First-principles data

the hafnium platinum sulfide HfPtS$_4$ (P-3m1) (under biaxial strain of -1% in the (0001) plane) was studied in rVV10, where its theoretical smallest direct gap equals 1.279 eV.
Bi$_4$As$_2$Se$_3$ (P-3m1) was studied in HSE06+D3, where its theoretical smallest direct gap equals 0.744 eV.
Cu2Sc2SeSTe2 (C2, No. 5) (in the Cu2Ga2SeSTe2 lattice) was studied in HISS, where its theoretical smallest direct gap equals 2.024 eV.
Na$_2$H$_{11}$PO$_8$ (Pmn2$_1$) was studied in OFR2, where its theoretical smallest direct gap equals 5.420 eV.
bct silicon (I4/mmm) (under 2 GPa) was studied in HSE, where its theoretical smallest direct gap equals 0.922 eV. In the lab, Si (Fd-3m) at ambient pressure shows a smallest direct gap of 3.3 eV (298 K).
Mg2Cd2BeTe5 (R3m) was studied in HSE, where its theoretical smallest direct gap equals 2.285 eV.
the lanthanum yttrium scandium oxide La$_2$YScO$_6$ (P2$_1$/c) was studied in HSE, where its theoretical smallest direct gap equals 6.163 eV.
The (11-20) surface plane of LuTeH (P-6m2) (9.6 Å thick film) was studied in GGA-PBEsol, where its theoretical smallest direct gap equals 1.292 eV.
Ga$_2$MgSe$_2$Te$_2$ (C2) was studied in HSE, where its theoretical smallest direct gap equals 2.335 eV.
Zn$_2$Cu$_4$Si$_2$Se$_5$S$_3$ (P1) was studied in evGW0@PBEsol, where its theoretical smallest direct gap equals 1.808 eV.
indium antimonate (Cmmm) (constrained to the BiSbO$_4$ lattice) was studied in HSE, where its theoretical smallest direct gap equals 1.021 eV.
Within r2SCANh, MgAs4O8 (P-1) is found to have a theoretical smallest direct gap of 2.699 eV and a median energy of the optical transitions of 8.178 eV.
Rb$_2$GeF$_2$Cl$_4$ (C2/m) was studied in r2SCAN0, where its theoretical smallest direct gap equals 5.868 eV.
the magnesium lead tin sulfide MgPb$_3$Sn$_2$S$_6$ (C2/m) (under 4 GPa) was studied in HSE, where its theoretical smallest direct gap equals 0.262 eV.
Within DFT-LDA, RbKO2 (C2/c) is found to have a theoretical smallest direct gap of 2.017 eV.
SnPb$_2$SrTe$_3$S (Pm) ([100] axis strained uniaxially by +2%) was studied in B3LYP, where its theoretical smallest direct gap equals 1.753 eV.
Within HSE, Al2SSe2 (Cc) is found to have a theoretical smallest direct gap of 3.569 eV.
Within rVV10, an atomically thin sheet of AuHS (Aem2) (1L) is found to have a theoretical smallest direct gap of 1.858 eV.
Within rev-vdW-DF2, CrO$_2$Cl$_2$ (P2$_1$) (under 1 GPa) is found to have a theoretical smallest direct gap of 2.106 eV.
Within DSH, ordered GaSe$_{0.5}$S$_{0.5}$ (Cm) (remark: doubtful: the step to a band edge, which was taken from another method's bands, may not hold here) is found to have a theoretical smallest direct gap of 3.003 eV.
InGa2BAs4 (Pmm2) was studied in HSE, where its theoretical smallest direct gap equals 0.808 eV.
Within HSE06+D3, SbNO$_2$F$_6$ (Cmmm) is found to have a theoretical smallest direct gap of 5.925 eV and a median energy of the optical transitions of 13.91 eV.
Within HISS, the (001) surface plane of barium lead fluoride Ba$_2$PbF$_6$ (Immm) (12.8 Å thick film) is found to have a theoretical smallest direct gap of 6.922 eV.
RbLiCdS2 (P3m1) was studied in GGA-PBEsol, where its theoretical smallest direct gap equals 1.527 eV.